Computed values

Fe3In4 in C2/m by GGA-PBEsol => smallest first-neighbour distance of indium 2.594 Å, maximum first-shell bond length around indium 2.891 Å